Computed values

Mn(HSO4)2·H2O [P21/c] was studied in r²SCAN+U+rVV10, where its Vzz at the Mn nucleus equals -1.06 ×10²¹ V/m², its quadrupole asymmetry parameter for manganese equals 0.36, its Mn NQCC (absolute value) equals 8.47 MHz and its highest-frequency Mn NQR line equals 2.48 MHz.

Within r2SCAN, the (1 0 1) facet of Ta-Co-Ga compound TaCo₄Ga₃ [I4/mmm] (outermost layer Co, subsurface Ga, Co and Ta and, on the other side, outermost layer Ga, subsurface Co, Ga, Co and Ta) is found to have an average surface energy of 2.12 J/m² and a directionally averaged mean tensile surface stress f of 2.5 N/m.

The (1 0 1) facet of scandium platinum silicide (Sc₃PtSi₃) [Pnma] (outermost layer Pt, subsurface Si and Sc) was studied in r2SCAN, where its vacuum work function equals 3.64 eV.

Within r²SCAN+rVV10, C₁₇H₁₅BrN₂O₃ [P1̄] is found to have an effective electron mass at 15° to the [11̄0] direction of 4.5 m_0 and an effective electron mass at 8° to the [101̄] direction of 11 m_0.

Ta4Nb5 [I4/mmm] was studied in r2SCAN, where its elastic stiffness C11 equals 269 GPa, its elastic stiffness C12 equals 149 GPa, its elastic stiffness C13 equals 147 GPa, its elastic stiffness C33 equals 270 GPa, its elastic stiffness C44 equals 38.8 GPa and its elastic stiffness C66 equals 39.2 GPa.

iron iridium silicide (Fe₅IrSi₂) [P4̄m2] was studied in r2SCAN, where its shear modulus μ equals 64 GPa.

SrFeAl9 [P63/mmc] was studied in r2SCAN, where its net magnetic moment μ equals 0.00 Bohr magnetons per atom.

Within r2SCAN, Fe₂GeB₂ [Cmmm] is found to have a net magnetic moment μ of 0.65 Bohr magnetons per atom.

Electrons in Ag2CdSnTe4 [I-42m] was studied in HSE06 + spin-orbit coupling, where its Seebeck coefficient α for a doping density of 1e+18/cm³ at 900 K equals -214 μV K⁻¹, its Seebeck coefficient α for a doping density of 1e+19/cm³ at 900 K equals -246 μV K⁻¹ and its Seebeck coefficient α for a doping density of 1e+20/cm³ at 900 K equals -146 μV K⁻¹.

Within r2SCAN, SbP₅ [Cm] is found to have a powder SHG coefficient of 282 pm/V, a d_max for E(2ω) ∥ E(ω) of 622 pm/V and a Miller coefficient of 0.208 pm/V.

Within HSE06, a Ca vacancy in calcium zirconium oxide (Ca₂Zr₃O₈) [C2/m] (remark: further charges may be stable) is found to have an ε(+3/−2) − Ev of 1.29 eV and an Ec − ε(+3/−2) of 4.11 eV.

Tl3InF4 [Pmn21] was studied in r²SCAN+rVV10, where its theoretical Eg equals 1.46 eV.

rubidium iron zirconium selenide (RbFeZrSe₃) [P2₁/m] was studied in r²SCAN+rVV10, where its ⟨V_Bader⟩(Rb) equals 27.3 Å3, its ⟨V_Bader⟩(Fe) equals 13.5 Å3, its ⟨V_Bader⟩(Zr) equals 13.7 Å3 and its ⟨V_Bader⟩(Se) equals 32.9 Å3.

Within r²SCAN+rVV10, copper indium tin selenide (CuInSnSe₄) [I4̄] (remark: without LO-TO splitting) is found to have a maximum zone-center phonon frequency (no LO-TO splitting) of 229 cm^-1.

Within MACE-MPA-0 (machine-learned potential), Ga3Al5PAs7 [R3m] (remark: without LO-TO splitting) is found to have a maximum zone-center phonon frequency (no LO-TO splitting) of 380 cm^-1.

PbSnSb₂O₄Cl₂ [Amm2] was studied in LAK, where its directionally averaged hole effective mass (harmonic mean) equals 1.417 m_0.

Neutral Pd on the Sn site in Pd-Cu-Sn compound Pd₂CuSn [P4/mmm] (32-atom cell, μi = μi(pure element)) was studied in SCAN+rVV10 (remark: doubtful: it includes the strain energy of another functional's geometry), where its formation enthalpy equals 0.44 eV.

Ru incorporated on the Ge site in O-Ge glass (33.3 at.% Ge, balance O) (mean of the individual site values) was studied in HSE06 (remark: this method missed its lab check; a learned potential made the glass), where its vertical level position in the gap measured from EV, charge change +2 to +1 equals 1.99 eV, its +2 → +1 charge transition level below the conduction band bottom, atoms fixed in the relaxed structure of charge state +2 equals 3.24 eV, its vertical level position in the gap measured from EV, charge change +1 to 0 equals 3.47 eV, its +1 → 0 charge transition level below the conduction band bottom, atoms fixed in the relaxed structure of charge state +1 equals 1.75 eV, its vertical level position in the gap measured from EV, charge change 0 to +1 equals 1.05 eV and its 0 → +1 charge transition level below the conduction band bottom, atoms fixed in the relaxed structure of charge state 0 equals 4.17 eV.

Within r2SCAN, the Sr-Mg-Zn compound SrMgZn₁₁ [C2/m] is found to have a Zn 3d orbital occupancy per atom of 10 and a mean energy of the filled zinc 3d states measured from the Fermi level of -7.63 eV.

Within r2SCAN, Zr3NiRh2Zn3 [P-62m] is found to have an elastic stiffness C11 of 196 GPa, an elastic stiffness C12 of 121 GPa, an elastic stiffness C13 of 136 GPa, an elastic stiffness C33 of 173 GPa and an elastic stiffness C44 of 66.5 GPa.

Within r2SCAN, HfNiSi [Pnma] is found to have an a-axis CTE at room temperature of 7.1 10⁻⁶/K, a coefficient of linear thermal expansion (CLTE) parallel to b at room temperature of 11.7 10⁻⁶/K and an axial thermal expansivity αc at room temperature of 5.9 10⁻⁶/K.

Within r²SCAN+rVV10, the (110) surface of Fe2HfF8 [I-42m] (10.4 Å film) is found to have a maximum atom-resolved spin moment of 3.559 Bohr magnetons.

Within r2SCAN, the Ca-Cu-In compound Ca₃Cu₂In₄ [C2/m] is found to have a ħω_p of 3.75 eV, an RMS Fermi velocity of 5.77 ×10⁵ m/s, a ρλ of 21.7 ×10⁻¹⁶ Ω m², a minimum plasma frequency of 2.93 eV, a maximum plasma frequency of 4.24 eV and a resistivity–mean free path product along the best axis of 16.6 ×10⁻¹⁶ Ω m².

Within r²SCAN with HSE06 band edges, Zn on Ga's site in hexagonal Ga2S3 [P61] (site 6a at 0.01 0.33 0, in the growth that favours it most) (remark: further charges may be stable) is found to have a defect formation energy at mid-gap of 0.30 eV.